Computed values

HSE predicts that the (0001) surface of CaCrTeO6 (P-31c) (ending in half a plane of Ca over 3 O, from the bulk band edges) has a surface ionisation energy of 5.95 eV.
HSE predicts that the tetragonal CuAl2AsSe2(100) surface (No. 119) (CuAl2AsSe2 termination above CuAl2AsSe2, from the bulk band edges) has a surface ionisation energy of 5.67 eV.
r2SCAN+U predicts that the triclinic K2Ni(H2P2O7)2·2H2O(100) surface (No. 2) (H (out of HO) termination above O (out of HO) and K, from the bulk band edges) has a surface ionisation energy of 6.68 eV.
HSE gives the hexagonal Na2O2(10-10) surface (No. 189) (Na termination above 2 O, Na and Na2O2, from the bulk band edges) a surface ionisation energy of 4.61 eV.
PBEsol+D3(BJ) predicts that the monoclinic In2AlP3(010) surface (No. 8) (film 12.2 angstroms in thickness) has a surface ionisation energy of 5.37 eV.
r2SCAN+rVV10 predicts that the monoclinic KSbS2(110) surface (No. 15) (K termination above S, from the bulk band edges) has a surface ionisation energy of 3.86 eV.
rev-vdW-DF2 gives a two-dimensional crystal of hexagonal WTe2 (No. 187) (1-layer slab) a surface ionisation energy of 4.80 eV.
HISS gives the monoclinic MnSe2O5(001) surface (No. 15) (film 12.7 angstroms in thickness) a surface ionisation energy of 6.97 eV.
r2SCAN+U gives the monoclinic CuNiO2(110) surface (No. 12) (O termination above CuNi, from the bulk band edges) a surface ionisation energy of 6.66 eV.
HSE gives the monoclinic Cu2Ga2SeS3(001) surface (No. 5) (S termination above Ga, from the bulk band edges) a surface ionisation energy of 6.01 eV.
HSE12 gives a neutral S-site vacancy (VS) (site 2 of 4) in a sheet of Sn2PtS4Se2 (27-atom simulation cell) (remark: doubtful) an ionisation energy of 6.09 eV.
HSE gives a (100)-oriented surface of orthorhombic LiTiO(PO4) (O termination above O, Ti, O2P and O, from the bulk band edges) a surface ionisation energy of 11.62 eV.
r²SCAN predicts that the rhombohedral CdZnSeS(10-14) surface (No. 160) (Cd termination above S, from the bulk band edges) has a surface ionisation energy of 4.95 eV.
r²SCAN gives the trigonal LiYTe2(0001) surface (No. 164) a surface ionisation energy of 3.79 eV.
r²SCAN predicts that the (0001) surface of Sc2Be3C3 (P63/mmc) has a surface ionisation energy of 3.38 eV.
r2SCAN+rVV10 predicts that the monoclinic Ge3F8(011) surface (No. 14) (Ge termination above F, from the bulk band edges) has a surface ionisation energy of 8.33 eV.
HSE gives the (001) surface of SiO2 (P-1) (ending in O over Si, from the bulk band edges) a surface ionisation energy of 11.56 eV. As measured, SiO2 (amorphous) has a surface ionisation energy of 9.4 eV.
HSE predicts that the monoclinic PdGeSeS2(20-1) surface (No. 12) (Se termination above Pd, from the bulk band edges) has a surface ionisation energy of 6.29 eV.
HSE predicts that the (010) surface of CuCdAlTe3 (Cm) (ending in CuCdAlTe3 over CuCdAlTe3, from the bulk band edges) has a surface ionisation energy of 5.18 eV.
r²SCAN predicts that the (0001) surface of rhombohedral YOF (R-3m) has a surface ionisation energy of 6.73 eV.
WC predicts that the (110) surface of Al2CS (I-42d) (5.3 Å film) has a surface ionisation energy of 5.15 eV.
r²SCAN gives the cubic LiSbF4(210) surface (No. 198) (F termination above Sb, from the bulk band edges) a surface ionisation energy of 7.15 eV.
r²SCAN predicts that a (100)-oriented surface of gudmundite (FeSbS) (Sb termination above Fe, from the bulk band edges) has a surface ionisation energy of 4.88 eV.
r2SCAN+rVV10 predicts that the monoclinic CuBeGaSe3(010) surface (No. 9) has a surface ionisation energy of 5.16 eV.